Simulation summary

r2SCAN gives Na₃PaPu₂S₆ (C2/m, #12) a calculated band-gap energy (incl. SOC) of 0.00 eV.